DFT results

Q: What does PBEsol give for monoclinic CaAlSiN3 [Cc]?
A: The unit cell volume (Z = 4) is 280.6 Å³.

Task: estimate the PET-OMat-S (machine-learned potential) result for orthorhombic CaSeO4 [Pmn2_1].
Answer: unit cell volume 183.1 Å³ and number of atoms in the cell 12

Task: estimate the r2SCAN result for hexagonal Zn2In [P6_3/mmc].
Answer: unit cell volume 221.4 Å³ and number of atoms in the cell 12

Q: What does r²SCAN+D3(BJ) give for VS2H [R3m]?
A: The unit cell volume (hexagonal axes) is 156.6 Å³, the number of atoms in the cell is 12 and the volume per atom is 13.05 Å³.

Task: estimate the optB88-vdW result for monoclinic PtPdSe4 [P2_1/c].
Answer: unit cell volume (12 atoms) 279.3 Å³

Task: estimate the HSE06+D3(BJ) result for monoclinic ZrSnPtSe6 [Cm].
Answer: unit cell volume 405.6 Å³ and number of formula units Z 2

Task: estimate the r²SCAN+rVV10 result for PbBiTe3 [R3m].
Answer: unit cell volume (hexagonal axes, 15 atoms) 510.5 Å³ and volume per atom 34.03 Å³

Q: What does PET-OMat (a learned potential that was trained on PBE), at its own relaxed structure and not DFT's give for tetragonal GdAg2 [I4/mmm]?
A: The unit cell volume (Z = 2) is 134.0 Å³ and the volume per atom is 22.34 Å³.

Q: What does r2SCAN give for orthorhombic AgZn2Al [Pmmm]?
A: The unit cell volume (4 atoms) is 61.44 Å³ and the volume per atom is 15.36 Å³.

Task: estimate the PBE+D3(BJ) result for trigonal W2S3Te [P3m1].
Answer: unit cell volume (6 atoms) 113.4 Å³ and volume per atom 18.90 Å³

Q: What does r2SCAN give for monoclinic NaPt(SO4)2 [C2/m]?
A: The unit cell volume (24 atoms) is 308.4 Å³.

Task: estimate the PBEsol result for tetragonal TiNb2Ga [P4_2/mmc].
Answer: unit cell volume 131.7 Å³, number of atoms in the cell 8 and volume per atom 16.46 Å³

Q: What does r²SCAN+D3(BJ)-ATM give for rock-salt NaI?
A: The unit cell volume (8 atoms) is 262.7 Å³ and the volume per atom is 32.84 Å³.

Task: estimate the r2SCAN result for TaFeCoPb [F-43m].
Answer: unit cell volume (16 atoms) 240.6 Å³ and volume per atom 15.03 Å³

Task: estimate the LDA result for rhombohedral Ga5As2Sb3 [R3m].
Answer: unit cell volume (hexagonal axes) 767.3 Å³ and number of atoms in the cell 30

Task: estimate the r2SCAN result for tetragonal Ru2ZnAl3 [P4/mmm].
Answer: unit cell volume 81.90 Å³ and number of atoms in the cell 6

Q: What does r2SCAN give for monoclinic Sr2InPuO6 [P2_1/c]?
A: The unit cell volume (20 atoms) is 291.0 Å³.

Q: What does rSCAN give for hexagonal BaZnGa [P-6m2]?
A: The unit cell volume is 86.39 Å³ and the number of atoms in the cell is 3.

Q: What does r²SCAN-L give for orthorhombic Mg2STe [Pmc2_1]?
A: The unit cell volume is 218.0 Å³ and the number of formula units Z is 2.

Q: What does PBEsol give for orthorhombic Ge3Si5 [Amm2]?
A: The unit cell volume is 337.6 Å³ and the number of formula units Z is 2.

Task: estimate the HSE06 result for cubic Ta3S [Pm-3n].
Answer: unit cell volume 130.5 Å³ and number of atoms in the cell 8

Task: estimate the PBE+D3(BJ) result for hexagonal ScIn2P2Sb [P-6m2].
Answer: unit cell volume 173.3 Å³, number of atoms in the cell 6 and volume per atom 28.88 Å³

Task: estimate the r2SCAN result for cubic AgNiSn [F-43m].
Answer: unit cell volume 218.4 Å³, number of formula units Z 4 and volume per atom 18.20 Å³

Q: What does r²SCAN+D3(BJ) give for TiSn3Se8 [C2/m]?
A: The unit cell volume (Z = 2) is 606.6 Å³ and the volume per atom is 25.27 Å³.